Formula	Symmetry	Functional	Result
SrLuZn$_{2}$Si$_{2}$	P$\bar{3}$m1	DFT-LDA	unit cell volume (Z = 1) 119.0 Å³
BaAg$_{2}$Sn$_{2}$	I4/mmm	r2SCAN meta-GGA	unit cell volume (Z = 2) 270.8 Å³
Hf$_{8}$Rh$_{2}$AgAu	I4/mmm	TM	unit cell volume 459.7 Å³; number of atoms in the cell 24
Ba$_{5}$Sr$_{2}$Au$_{2}$	P$\bar{3}$m1	r2SCAN meta-GGA	unit cell volume 477.0 Å³; number of atoms in the cell 9